First-principles data

CuBa2LiO4 (P4/mmm), in the unit cell of LiSr2CuO4 | PBEsol | C33: 240.7 GPa | C44: 86.08 GPa | νH: 0.320 | polycrystalline longitudinal elastic wave velocity vl: 6.194 km s⁻¹ | isotropic aggregate VS: 3.185 km s⁻¹ | θD from elastic constants: 452.1 K
Al4Ti2Hf (I4/mmm) | PBEsol | C33: 200.2 GPa | C44: 78.17 GPa | νH: 0.238 | polycrystalline longitudinal elastic wave velocity vl: 6.354 km s⁻¹ | isotropic aggregate VS: 3.724 km s⁻¹ | θD from elastic constants: 480.8 K
CsCl-type TlBr (Pm-3m) | HSE06 | C33: 37.5 GPa | C44: 5.8 GPa | C66: 5.8 GPa; vs measured: C44 7.54 GPa (single crystal)
Pt6CaB2 (P6/mmm) | PBEsol | C33: 433.6 GPa | C44: 13.02 GPa | νH: 0.392
AlZnHf4N2 (P-6m2) | PBEsol | C33: 257.7 GPa | C44: 114.7 GPa | νH: 0.229 | polycrystalline longitudinal elastic wave velocity vl: 5.166 km s⁻¹ | isotropic aggregate VS: 3.062 km s⁻¹ | θD from elastic constants: 406.6 K
Y5N (R-3m) | PBEsol | C33: 114.9 GPa | C44: 15.43 GPa | νH: 0.286 | polycrystalline longitudinal elastic wave velocity vl: 4.327 km s⁻¹ | isotropic aggregate VS: 2.367 km s⁻¹ | θD from elastic constants: 266.8 K
V4GaS8 (F-43m) | BLYP | C33: 99.9 GPa | C44: 45.4 GPa | C66: 45.4 GPa
Cr2Ca3Si3O12 (Ia-3d) | SCAN | C33: 316 GPa | C44: 87.3 GPa | C66: 87.3 GPa; vs measured: C44 84 GPa (uvarovite, garnet, single crystal, 298 K)